Simulation summary

IrRh₉Mo₂ (P-1, #2) by DFT (r2SCAN) => energy above the convex hull 86 meV atom⁻¹, atomization energy per atom 5.73 eV atom⁻¹, DOS at EF 0.96 per eV per atom, bare electronic specific heat coefficient γ 27.0 mJ/(mol K²), crystallographic density Dx 12.92 g/cm³, ΔHf (incl. SOC) -0.116 eV atom⁻¹
Ag₄SeF₂ (Fdd2, #43) by DFT (r2SCAN) => energy above the convex hull 16 meV atom⁻¹, atomization energy per atom 2.99 eV atom⁻¹, DOS at EF 0.009 per eV per atom, bare electronic specific heat coefficient γ 0.14 mJ/(mol K²), crystallographic density Dx 7.27 g/cm³
Mn₂Se₃ (C2/m, #12) by DFT (r2SCAN) => energy above the convex hull 6 meV atom⁻¹, atomization energy per atom 3.58 eV atom⁻¹, DOS at EF 0.26 per eV per atom, bare electronic specific heat coefficient γ 3.05 mJ/(mol K²), crystallographic density Dx 5.33 g/cm³
ordered PdSn₀.₅Ge₀.₅ (Pmc2₁, #26) by DFT (r2SCAN) => energy above the convex hull 31 meV atom⁻¹, atomization energy per atom 4.26 eV atom⁻¹, DOS at EF 0.27 per eV per atom, bare electronic specific heat coefficient γ 1.28 mJ/(mol K²), crystallographic density Dx 9.37 g/cm³, ΔHf (incl. SOC) -0.425 eV atom⁻¹
Sn₄Ti₇ (R-3m, #166) by DFT (r2SCAN) => energy above the convex hull 30 meV atom⁻¹, atomization energy per atom 4.52 eV atom⁻¹, DOS at EF 0.54 per eV per atom, bare electronic specific heat coefficient γ 14.0 mJ/(mol K²), crystallographic density Dx 6.37 g/cm³, ΔHf (incl. SOC) -0.357 eV atom⁻¹
AlSrSi (I4₁md, #109) by DFT (r2SCAN) => energy above the convex hull 44 meV atom⁻¹, atomization energy per atom 3.77 eV atom⁻¹, DOS at EF 0.41 per eV per atom, bare electronic specific heat coefficient γ 2.88 mJ/(mol K²), crystallographic density Dx 3.24 g/cm³ [experiment: AlSrSi (phase not stated): Sommerfeld coefficient = 5.4 mJ/(mol K²)]
InAu₄Ag (C2/m, #12) by DFT (r2SCAN) => energy above the convex hull 16 meV atom⁻¹, atomization energy per atom 3.28 eV atom⁻¹, DOS at EF 0.29 per eV per atom, bare electronic specific heat coefficient γ 4.08 mJ/(mol K²), crystallographic density Dx 15.48 g/cm³, ΔHf (incl. SOC) -0.114 eV atom⁻¹
IrRh₅Y₆ (Cmmm, #65) by DFT (r2SCAN) => energy above the convex hull 1 meV atom⁻¹, atomization energy per atom 5.80 eV atom⁻¹, DOS at EF 0.38 per eV per atom, bare electronic specific heat coefficient γ 10.8 mJ/(mol K²), crystallographic density Dx 8.61 g/cm³, ΔHf (incl. SOC) -0.873 eV atom⁻¹
Al₂Sc₂Y (P4/mbm, #127) by DFT (r2SCAN) => energy above the convex hull 69 meV atom⁻¹, atomization energy per atom 4.22 eV atom⁻¹, DOS at EF 0.96 per eV per atom, bare electronic specific heat coefficient γ 11.30 mJ/(mol K²), crystallographic density Dx 3.40 g/cm³
Cu₃Ag₄RbF₁₂ (Im-3, #204) by DFT (r2SCAN) => energy above the convex hull 44 meV atom⁻¹, atomization energy per atom 3.39 eV atom⁻¹, DOS at EF 0.29 per eV per atom, bare electronic specific heat coefficient γ 13.8 mJ/(mol K²), crystallographic density Dx 5.32 g/cm³
Ga₅Pt₂Y₄ (P2/m, #10) by DFT (r2SCAN) => energy above the convex hull 170 meV atom⁻¹, atomization energy per atom 4.66 eV atom⁻¹, DOS at EF 0.52 per eV per atom, bare electronic specific heat coefficient γ 13.5 mJ/(mol K²), crystallographic density Dx 7.75 g/cm³, ΔHf (incl. SOC) -0.828 eV atom⁻¹
ordered Ba₀.₅Sr₀.₅Au₂ (P6/mmm, #191) by DFT (r2SCAN) => energy above the convex hull 3 meV atom⁻¹, atomization energy per atom 3.72 eV atom⁻¹, DOS at EF 0.31 per eV per atom, bare electronic specific heat coefficient γ 2.16 mJ/(mol K²), crystallographic density Dx 10.42 g/cm³, ΔHf (incl. SOC) -0.786 eV atom⁻¹
SnSc₂As (Cmcm, #63) by DFT (r2SCAN) => energy above the convex hull 51 meV atom⁻¹, atomization energy per atom 4.64 eV atom⁻¹, DOS at EF 0.37 per eV per atom, bare electronic specific heat coefficient γ 3.48 mJ/(mol K²), crystallographic density Dx 5.28 g/cm³, ΔHf (incl. SOC) -1.095 eV atom⁻¹
GaZrRu₂ (Fm-3m, #225) by DFT (r2SCAN) => energy above the convex hull 5 meV atom⁻¹, atomization energy per atom 5.88 eV atom⁻¹, DOS at EF 0.89 per eV per atom, bare electronic specific heat coefficient γ 8.44 mJ/(mol K²), crystallographic density Dx 9.83 g/cm³
GaCu₂PdSr (Imm2, #44) by DFT (r2SCAN) => energy above the convex hull 116 meV atom⁻¹, atomization energy per atom 3.62 eV atom⁻¹, DOS at EF 0.51 per eV per atom, bare electronic specific heat coefficient γ 6.05 mJ/(mol K²), crystallographic density Dx 6.94 g/cm³
Co₃Mn (Immm, #71) by DFT (r2SCAN) => energy above the convex hull 0.0 meV atom⁻¹, atomization energy per atom 4.47 eV atom⁻¹, DOS at EF 0.51 per eV per atom, bare electronic specific heat coefficient γ 4.76 mJ/(mol K²), crystallographic density Dx 8.33 g/cm³
PdIr₂Mg₃Y₃ (P-62m, #189) by DFT (r2SCAN) => energy above the convex hull 0.0 meV atom⁻¹, atomization energy per atom 4.69 eV atom⁻¹, DOS at EF 0.62 per eV per atom, bare electronic specific heat coefficient γ 13.14 mJ/(mol K²), crystallographic density Dx 7.38 g/cm³, ΔHf (incl. SOC) -0.699 eV atom⁻¹
CaYIr4 (F-43m) by DFT (r2SCAN) => energy above the convex hull 0.0 meV atom⁻¹, atomization energy per atom 6.50 eV atom⁻¹, DOS at EF 0.89 per eV per atom, bare electronic specific heat coefficient γ 12.60 mJ/(mol K²), crystallographic density Dx 13.96 g/cm³, ΔHf (incl. SOC) -0.720 eV atom⁻¹
NaHg5 (Cmmm) by DFT (r2SCAN) => energy above the convex hull 0.0 meV atom⁻¹, atomization energy per atom 0.72 eV atom⁻¹, DOS at EF 0.34 per eV per atom, bare electronic specific heat coefficient γ 4.80 mJ/(mol K²), crystallographic density Dx 11.33 g/cm³, ΔHf (incl. SOC) -0.153 eV atom⁻¹
HfRhSr₂O₆ (Fm-3m, #225) by DFT (r2SCAN) => energy above the convex hull 9 meV atom⁻¹, atomization energy per atom 5.99 eV atom⁻¹, DOS at EF 0.33 per eV per atom, bare electronic specific heat coefficient γ 7.7 mJ/(mol K²), crystallographic density Dx 7.12 g/cm³, ΔHf (incl. SOC) -2.745 eV atom⁻¹
ZnAuAg (Imm2, #44) by DFT (r2SCAN) => energy above the convex hull 43 meV atom⁻¹, atomization energy per atom 2.71 eV atom⁻¹, DOS at EF 0.25 per eV per atom, bare electronic specific heat coefficient γ 1.77 mJ/(mol K²), crystallographic density Dx 12.64 g/cm³, ΔHf (incl. SOC) -0.128 eV atom⁻¹
AlZnMgLa (F-43m, #216) by DFT (r2SCAN) => energy above the convex hull 97 meV atom⁻¹, atomization energy per atom 2.96 eV atom⁻¹, DOS at EF 0.30 per eV per atom, bare electronic specific heat coefficient γ 2.80 mJ/(mol K²), crystallographic density Dx 4.68 g/cm³
Al₃Ag₇ (C2/m, #12) by DFT (r2SCAN) => energy above the convex hull 28 meV atom⁻¹, atomization energy per atom 3.12 eV atom⁻¹, DOS at EF 0.26 per eV per atom, bare electronic specific heat coefficient γ 6.1 mJ/(mol K²), crystallographic density Dx 8.40 g/cm³
K2SrInAs2 (Pmc21) by r2SCAN+rVV10 => energy above the convex hull 45 meV atom⁻¹, atomization energy per atom 2.86 eV atom⁻¹, DOS at EF 0.21 per eV per atom, bare electronic specific heat coefficient γ 2.94 mJ/(mol K²), crystallographic density Dx 3.95 g/cm³
Sn8Sb3 (R-3m) by r2SCAN+rVV10 => energy above the convex hull 49 meV atom⁻¹, atomization energy per atom 3.24 eV atom⁻¹, DOS at EF 0.47 per eV per atom, bare electronic specific heat coefficient γ 12.2 mJ/(mol K²), crystallographic density Dx 6.99 g/cm³, ΔHf (incl. SOC) 0.043 eV atom⁻¹
InZnAg₂Ca₄ (R-3m, #166) by DFT (r2SCAN) => energy above the convex hull 43 meV atom⁻¹, atomization energy per atom 2.58 eV atom⁻¹, DOS at EF 0.49 per eV per atom, bare electronic specific heat coefficient γ 9.20 mJ/(mol K²), crystallographic density Dx 4.49 g/cm³
Ba2TmReO6 (Fm-3m) by DFT (r2SCAN) => energy above the convex hull 0.0 meV atom⁻¹, DOS at EF 0.40 per eV per atom, bare electronic specific heat coefficient γ 9.4 mJ/(mol K²), crystallographic density Dx 8.37 g/cm³, total magnetization excluding 4f moments 2 μB per formula unit, ΔHf (incl. SOC) -2.961 eV atom⁻¹
Pd₅LaP₂ (Immm, #71) by DFT (r2SCAN) => energy above the convex hull 38 meV atom⁻¹, atomization energy per atom 4.73 eV atom⁻¹, DOS at EF 0.48 per eV per atom, bare electronic specific heat coefficient γ 9.04 mJ/(mol K²), crystallographic density Dx 8.99 g/cm³
Pt₈CrV₂ (C2/m, #12) by DFT (r2SCAN) => energy above the convex hull 42 meV atom⁻¹, atomization energy per atom 5.75 eV atom⁻¹, DOS at EF 0.83 per eV per atom, bare electronic specific heat coefficient γ 21.6 mJ/(mol K²), crystallographic density Dx 17.51 g/cm³, ΔHf (incl. SOC) -0.437 eV atom⁻¹
NaLiCr2N4 (I-4) by DFT (r2SCAN) => energy above the convex hull 127 meV atom⁻¹, atomization energy per atom 4.12 eV atom⁻¹, DOS at EF 0.29 per eV per atom, bare electronic specific heat coefficient γ 5.44 mJ/(mol K²), crystallographic density Dx 3.26 g/cm³
NiSCl (Pmmn, #59) by r2SCAN+rVV10 => energy above the convex hull 154 meV atom⁻¹, atomization energy per atom 3.74 eV atom⁻¹, DOS at EF 0.33 per eV per atom, bare electronic specific heat coefficient γ 2.37 mJ/(mol K²), crystallographic density Dx 3.90 g/cm³
ordered Hf₀.₅Zr₀.₅Sb₀.₅As₀.₅ (P-3m1, #164) by DFT (r2SCAN) => energy above the convex hull 0.0 meV atom⁻¹, atomization energy per atom 5.40 eV atom⁻¹, DOS at EF 0.26 per eV per atom, bare electronic specific heat coefficient γ 1.22 mJ/(mol K²), crystallographic density Dx 8.79 g/cm³, ΔHf (incl. SOC) -1.031 eV atom⁻¹